Simulation summary

orthorhombic GaHf<sub>3</sub>Ir<sub>6</sub>Zn<sub>2</sub> (Immm) | MACE-MPA-0 (machine-learned potential) | lowest q = 0 optical phonon frequency ν<sub>opt</sub> (minus sign if imaginary): 69.76 cm-1
InGa5As3Sb3 (P3m1), +0.8% biaxial strain in the (0001) plane | PBEsol | lowest q = 0 optical phonon frequency ν<sub>opt</sub> (minus sign if imaginary): 29.93 cm-1
cubic CaH<sub>6</sub>IrNa (F-43m) | MACE-MPA-0 (machine-learned potential) | lowest q = 0 optical phonon frequency ν<sub>opt</sub> (minus sign if imaginary): 140.5 cm-1
cubic LiPbRhTi (F-43m), at a pressure of 10 GPa | r2SCAN | lowest q = 0 optical phonon frequency ν<sub>opt</sub> (minus sign if imaginary): 183.8 cm-1 | average high-frequency dielectric constant: 20.05 | long-wavelength refractive index n<sub>∞</sub> averaged over polarisation directions: 4.477 | birefringence Δn (n<sub>e</sub> − n<sub>o</sub>): 0.000
B2NP (Pmn21) | LDA | lowest q = 0 optical phonon frequency ν<sub>opt</sub> (minus sign if imaginary): 211.8 cm-1
La3TaO7 (Cmcm), on the lattice of Y3TaO7 | PBEsol | lowest q = 0 optical phonon frequency ν<sub>opt</sub> (minus sign if imaginary): 58.38 cm-1 | average high-frequency dielectric constant: 5.032 | long-wavelength refractive index n<sub>∞</sub> averaged over polarisation directions: 2.243
Ru3RhSn8 (P422) | MACE-MPA-0 (machine-learned potential) | lowest q = 0 optical phonon frequency ν<sub>opt</sub> (minus sign if imaginary): 65.13 cm-1
rhombohedral HgMgTe<sub>5</sub>Zn<sub>3</sub> (R3m) | PBEsol | lowest q = 0 optical phonon frequency ν<sub>opt</sub> (minus sign if imaginary): 21.57 cm-1 | 300 K lattice thermal conductivity (LTC) transverse to the c axis: 3.368 W/(m K)